r²SCAN+rVV10 run on Pu2BrCl8 (space group P-1, triclinic) finished: mean Bader effective charge Q_B of Pu = 2.22 e, mean Bader effective charge Q_B of Br = -0.19 e, mean Bader effective charge Q_B of Cl = -0.53 e
DFT-r2SCAN run on La5Rh3 (space group P-1, triclinic) finished: mean Bader effective charge Q_B of La = 1.07 e, mean Bader effective charge Q_B of Rh = -1.78 e
DFT-r2SCAN run on Ca2Cu4GaSi3 (space group P-4m2, tetragonal) finished: mean Bader effective charge Q_B of Ca = 1.39 e, mean Bader effective charge Q_B of Cu = -0.45 e, mean Bader effective charge Q_B of Ga = 0.06 e, mean Bader effective charge Q_B of Si = -0.34 e
DFT-r2SCAN run on La3IrPd (space group P-1, triclinic) finished: mean Bader effective charge Q_B of La = 1.14 e, mean Bader effective charge Q_B of Ir = -1.90 e, mean Bader effective charge Q_B of Pd = -1.51 e
DFT-r2SCAN run on Sc6Ni2Rh (space group Immm, orthorhombic) finished: mean Bader effective charge Q_B of Sc = 1.21 e, mean Bader effective charge Q_B of Ni = -1.91 e, mean Bader effective charge Q_B of Rh = -2.96 e
r²SCAN+rVV10 run on Ag3Hg2In3Te8 (space group P-4) finished: mean Bader effective charge Q_B of Ag = 0.14 e, mean Bader effective charge Q_B of Hg = 0.17 e, mean Bader effective charge Q_B of In = 0.83 e, mean Bader effective charge Q_B of Te = -0.41 e
DFT-r2SCAN run on Gd3AgO6 (space group P-1) finished: mean Bader effective charge Q_B of Ag = 1.13 e, mean Bader effective charge Q_B of Gd = 2.15 e, mean Bader effective charge Q_B of O = -1.26 e
DFT-r2SCAN run on Ir2AuSn4 (space group R-3m, rhombohedral) finished: mean Bader effective charge Q_B of Ir = -1.22 e, mean Bader effective charge Q_B of Au = -0.63 e, mean Bader effective charge Q_B of Sn = 0.77 e
r²SCAN+rVV10 run on Ta4SiTe4 (space group Pbam, orthorhombic) finished: mean Bader effective charge Q_B of Ta = 1.02 e, mean Bader effective charge Q_B of Si = -1.18 e, mean Bader effective charge Q_B of Te = -0.72 e
DFT-r2SCAN run on Pd4B (space group C2/c) finished: mean Bader effective charge Q_B of Pd = -0.11 e, mean Bader effective charge Q_B of B = 0.43 e
r²SCAN+U run on Rb5UF9 (space group Cmc21) finished: mean Bader effective charge Q_B of Rb = 0.90 e, mean Bader effective charge Q_B of U = 2.87 e, mean Bader effective charge Q_B of F = -0.82 e
DFT-r2SCAN run on CeGeOSe2 (space group P2_1/m, monoclinic) finished: mean Bader effective charge Q_B of Ce = 2.13 e, mean Bader effective charge Q_B of Ge = 0.78 e, mean Bader effective charge Q_B of O = -1.26 e, mean Bader effective charge Q_B of Se = -0.82 e
DFT-r2SCAN run on Pd2AuBi2 (space group Immm, orthorhombic) finished: mean Bader effective charge Q_B of Pd = -0.32 e, mean Bader effective charge Q_B of Au = -0.41 e, mean Bader effective charge Q_B of Bi = 0.53 e
DFT-r2SCAN run on Ni3AgO (space group Pm-3m, cubic) finished: mean Bader effective charge Q_B of Ni = 0.45 e, mean Bader effective charge Q_B of Ag = -0.21 e, mean Bader effective charge Q_B of O = -1.13 e
DFT-r2SCAN run on Rb2BiPaO6 (space group Fm-3m, cubic) finished: mean Bader effective charge Q_B of Rb = 0.84 e, mean Bader effective charge Q_B of Bi = 2.59 e, mean Bader effective charge Q_B of Pa = 2.96 e, mean Bader effective charge Q_B of O = -1.21 e
DFT-r2SCAN run on V5As4 (space group I4/m) finished: mean Bader effective charge Q_B of V = 0.85 e, mean Bader effective charge Q_B of As = -1.06 e